First-principles data

crystal & symmetry & functional & result \\
\hline
Ca2ZnAs2 & Ibam & r2SCAN meta-GGA & absolute value of the nuclear quadrupole coupling constant of zinc 2.98 MHz; highest NQR transition frequency for Zn 0.848 MHz; V$_{zz}$ at the As nucleus -8.76 ×10²¹ V/m²; electric field gradient asymmetry η at the arsenic nucleus 0.56; absolute value of the nuclear quadrupole coupling constant of arsenic 65.9 MHz; highest NQR transition frequency for As 34.6 MHz \\
BaSr$_{3}$As$_{3}$ & No. 198 & r²SCAN+rVV10 & absolute value of the nuclear quadrupole coupling constant of arsenic 25.8 MHz; highest NQR transition frequency for As 13.4 MHz \\
RbLuPo2 & R-3m & r²SCAN+rVV10 & absolute value of the nuclear quadrupole coupling constant of lutetium 26.3 MHz; highest NQR transition frequency for Lu 5.63 MHz; V$_{zz}$ at the Po nucleus -1.93 ×10²¹ V/m²; electric field gradient asymmetry η at the polonium nucleus 0.00 \\
Hf$_{2}$TiNi$_{4}$Si$_{4}$ & No. 71 & r2SCAN meta-GGA & absolute value of the nuclear quadrupole coupling constant of titanium 7.80 MHz; highest NQR transition frequency for Ti 1.67 MHz; V$_{zz}$ at the Ni nucleus -2.26 ×10²¹ V/m²; electric field gradient asymmetry η at the nickel nucleus 0.73; absolute value of the nuclear quadrupole coupling constant of nickel 8.87 MHz; highest NQR transition frequency for Ni 4.81 MHz \\
BaSrTi$_{2}$O$_{6}$ & No. 123 & r2SCAN meta-GGA & absolute value of the nuclear quadrupole coupling constant of strontium 3.15 MHz; highest NQR transition frequency for Sr 0.525 MHz; V$_{zz}$ at the Ti nucleus -0.083 ×10²¹ V/m²; electric field gradient asymmetry η at the titanium nucleus 0.00; absolute value of the nuclear quadrupole coupling constant of titanium 0.495 MHz; highest NQR transition frequency for Ti 0.106 MHz \\
SrNi$_{2}$Si & No. 194 & r2SCAN meta-GGA & absolute value of the nuclear quadrupole coupling constant of nickel 17.7 MHz; highest NQR transition frequency for Ni 8.85 MHz; V$_{zz}$ at the Si nucleus 5.47 ×10²¹ V/m²; electric field gradient asymmetry η at the silicon nucleus 0.00 \\
Ba$_{2}$Cu$_{3}$ZnGe$_{4}$ & No. 115 & r2SCAN meta-GGA & absolute value of the nuclear quadrupole coupling constant of zinc 3.32 MHz; highest NQR transition frequency for Zn 0.995 MHz \\
Ca$_{2}$MnIr$_{3}$Ge$_{4}$ & No. 115 & r2SCAN meta-GGA & absolute value of the nuclear quadrupole coupling constant of manganese 19.3 MHz; highest NQR transition frequency for Mn 5.75 MHz \\
CaPd$_{2}$Zn$_{9}$ & No. 191 & r2SCAN meta-GGA & absolute value of the nuclear quadrupole coupling constant of palladium 33.8 MHz; highest NQR transition frequency for Pd 10.1 MHz \\
BaSrSi$_{4}$ & No. 20 & r2SCAN meta-GGA & absolute value of the nuclear quadrupole coupling constant of strontium 18.2 MHz; highest NQR transition frequency for Sr 3.03 MHz \\
GdNi$_{2}$SiH & No. 63 & r2SCAN meta-GGA & absolute value of the nuclear quadrupole coupling constant of hydrogen 0.034 MHz; highest NQR transition frequency for H 0.026 MHz \\
CaGdCuSe$_{2}$S & No. 63 & r2SCAN meta-GGA & absolute value of the nuclear quadrupole coupling constant of gadolinium 50.3 MHz; highest NQR transition frequency for Gd 25.2 MHz; V$_{zz}$ at the Cu nucleus 0.21 ×10²¹ V/m²; electric field gradient asymmetry η at the copper nucleus 0.23; absolute value of the nuclear quadrupole coupling constant of copper 1.10 MHz; highest NQR transition frequency for Cu 0.553 MHz \\